Computed values

Task: estimate the r2SCAN, from the optical spectrum result for SrPt₃B₂ (#191).
Answer: Drude plasma frequency 5.11 eV

Task: estimate the DFT (PBEsol) result for AlB2-type yttrium diboride (-1.2% biaxial strain in the (0001) plane).
Answer: electronic density of states near the Fermi level (within about 0.2 eV) 0.338 states/eV per atom, average band velocity magnitude at EF 6.043 10⁵ m/s, direction-averaged Drude plasma frequency 5.404 eV, in-plane Drude plasma frequency 5.664 eV, unscreened plasma frequency along c 4.845 eV and orientation-averaged ρλ product 10.69 10⁻¹⁶ Ω m²